Computed values

Formula, Space group, Theory, Result
tetragonal AgGa₂SbTe₂, "I-4m2, no. 119", SevenNet-0 (machine-learned potential), cell volume 375.3 Å³; number of formula units Z 2; volume per atom 31.27 Å³
HfCl2, P63/mmc, rev-vdW-DF2, volume of the unit cell (6 atoms) 124.3 Å³
rhombohedral Ti₃Mo₄, "R-3m, no. 166", EAM (force field), "volume of the unit cell (hexagonal axes, 21 atoms) 342.8 Å³; volume per atom 16.32 Å³"
cubic ordered Hf₀.₅Zr₀.₅Mo₂, "F-43m, no. 216", TPSS, unit cell volume 432.8 Å³; number of atoms in the cell 24; volume per atom 18.04 Å³
γ-VH₂, "Fm-3m, no. 225", PBEsol, unit cell volume (Z = 4) 72.21 Å³
La2Pt6AlB, I4mm, r2SCAN, volume of the unit cell (Z = 2) 363.6 Å³
tetragonal MgZnSe₂, "I-42d, no. 122", SevenNet-0 (machine-learned potential), unit cell volume 404.6 Å³; number of formula units Z 4
tetragonal Mn₂GeSe₄, "P-42m, no. 111", r2SCAN, unit cell volume (7 atoms) 179.8 Å³; volume per atom 25.68 Å³
VGe3, Pm-3n, PW91, unit cell volume (8 atoms) 133.2 Å³
Pd4Se, P-421c, PBEsol, volume of the unit cell (10 atoms) 153.5 Å³
C8H8O2Te2, P-1, rVV10, unit cell volume (20 atoms) 230.2 Å³
hexagonal HfMoN₂, "P-6m2, no. 187", PET-OMAD-S (machine-learned potential), unit-cell volume 49.39 Å³; number of formula units Z 1
β-BeO, -, PET-OMat-S (machine-learned potential), unit cell volume 58.66 Å³; number of atoms in the cell 8
tetragonal LaNiRuGe₂, "I-4m2, no. 119", r2SCAN, unit cell volume 181.0 Å³; number of atoms in the cell 10
LiRu7Rh4, P-6m2, r2SCAN, volume of the unit cell 163.0 Å³; number of formula units Z 1
Y2CuO4, Cmce, r2SCAN+U, conventional cell volume 351.4 Å³; number of formula units Z 4
cubic NiCuAl₂, "Fm-3m, no. 225", r2SCAN, volume of the unit cell 196.1 Å³; number of formula units Z 4; volume per atom 12.26 Å³
tetragonal ZrRh₈, "I4/mmm, no. 139", PBEsol, unit-cell volume 255.2 Å³; number of formula units Z 2; volume per atom 14.18 Å³
FeB-type HfSi, Pnma, PET-OMat-S (machine-learned potential), volume of the conventional unit cell (Z = 4) 137.4 Å³
hexagonal RaCdGe, "P6₃/mmc, no. 194", r2SCAN, volume of the unit cell 195.9 Å³; number of atoms in the cell 6
tetragonal Ti₄NiAg, "P4/mmm, no. 123", vdW-DF3-opt2, cell volume V (6 atoms) 93.64 Å³
trigonal ordered TaMoS₃.₅Te₀.₅, "P3m1, no. 156", vdW-DF3-opt1, volume of the unit cell 231.4 Å³; number of atoms in the cell 12
rhombohedral VCl₃, "R-3, no. 148", vdW-DF-cx, unit cell volume (hexagonal axes) 529.7 Å³; number of atoms in the cell 24; volume per atom 22.07 Å³
hexagonal Ca₃NSb, "P6₃/mmc, no. 194", r2SCAN50, unit cell volume (10 atoms) 240.5 Å³; volume per atom 24.05 Å³